Simulation summary

According to VASP (PBEsol), Ge with 50% Si, doped with 10^19.5 cm⁻³ Ga, grown at 475 °C has a log₁₀(p/cm⁻³) of 19.50 and a μ − μ_sat of -0.148 eV.

According to PBE+D3(BJ), the silver zinc lead sulfide Ag2ZnPbS4 (I-42m, No. 121) has a mean atomic volume of 23.3 Å³ per atom.

At the r2SCAN+rVV10 level, Ge2SeI2 (Cm, No. 8) shows a density of 5.32 g/cc and a cohesive energy of 2.98 eV atom⁻¹.

At the GGA-PBEsol level, B3Sb2As (Imm2, No. 44) shows a polycrystalline longitudinal elastic wave velocity vl of 6.423 km s⁻¹, a transverse sound velocity vt of the polycrystalline aggregate of 4.037 km s⁻¹ and a θD from the mean sound velocity of 520.7 K.